DFT results

[r²SCAN] InPd₂Y₂ (P4/mbm): net moment = 0.00 μB/formula unit
[r²SCAN+rVV10] Sc₃₁As₁₀S₃₀ (P-1): total magnetic moment per formula unit = 0.00 μB
[r²SCAN+rVV10] BiAuNa₂ (P6₃/mmc): magnetic moment = 0.00 μB/formula unit
[r²SCAN+rVV10] VMo₃S₈ (P-6m2): magnetic moment per formula unit = 0.95 μB
[r²SCAN] SrRbAs (P4/nmm): net magnetisation per formula unit = 0.00 μ_B
[HSE] CuTm₂Ge₂O₈ (Cm) (remark: 4f moments left out): total magnetic moment = 0.00 μB/formula unit
[r²SCAN] Be₃MgNaF₉ (R3): magnetic moment = 0.00 μB/formula unit
[PBEsol+SOC] SnV₂TiS₈ (P2/m) (remark: another spin order may be lower): magnetic moment per formula unit = 1.84 μB
[r²SCAN+rVV10] InCuLa (P-62m): magnetic moment = 0.00 μB/formula unit
[HSE] Zn₄MgTeO₈ (P4₃2₁2): magnetic moment per formula unit = 0.00 μB
[r²SCAN] MnLiO₃ (Cc): total moment μ_tot = 0.00 μB per formula unit
[r²SCAN+rVV10] CaTi2SnO6 (Amm2): net moment = 0.00 μB/formula unit
[r²SCAN] Sn₂Ni₂Mg (Pmmn): net magnetic moment = 0.00 μB per formula unit
[r²SCAN] Cu₂LaKAs₂ (C2/m): magnetic moment per formula unit = 0.00 μB
[r²SCAN] YCs₃F₆ (Fm-3m): net moment per formula unit = 0.00 μB
[r²SCAN] Ag2MnGeS4 (I-42m): total magnetic moment per formula unit = 0.00 μB